DFT results

- Mg2Cd2HgS5 (R3m): GGA-PBEsol unit-cell volume (hexagonal axes) 720.6 Å³, number of formula units Z 3
- In2Ni2Te (P-6m2): PET-OMat-S (machine-learned potential) unit-cell volume 103.0 Å³, number of formula units Z 1
- ScWN3 (R3c): r²SCAN unit-cell volume (hexagonal axes, 30 atoms) 346.5 Å³
- ordered Ba0.25Sr0.75O (Pm-3m): optB88-vdW unit-cell volume 148.1 Å³, number of atoms in the cell 8
- GaAlAsSb (P3m1): PET-OMat-S (machine-learned potential) unit-cell volume 106.8 Å³, number of formula units Z 1, volume per atom 26.70 Å³
- HfZrMn4 (F-43m): r²SCAN (remark: doubtful) unit-cell volume 348.0 Å³, number of formula units Z 4
- La7Mn7TaO24 (R3): HSE06 unit-cell volume (hexagonal axes) 1429 Å³, number of formula units Z 3
- Fe2CoPt3Ni2 (Pmm2): EAM (force field) unit-cell volume (Z = 1) 97.87 Å³, volume per atom 12.23 Å³
- Ag2NiAl3 (P4/mmm): r2SCAN+rVV10 unit-cell volume (6 atoms) 86.94 Å³, volume per atom 14.49 Å³
- MoCu3 (Pmmn): r²SCAN unit-cell volume 100.5 Å³, number of formula units Z 2, volume per atom 12.57 Å³
- Ta3SiGe5 (C2): r²SCAN unit-cell volume (18 atoms) 283.6 Å³, volume per atom 15.76 Å³
- Sr2ZrTiO6 (Pmm2): GGA-PBEsol unit-cell volume 133.0 Å³, number of formula units Z 1, volume per atom 13.30 Å³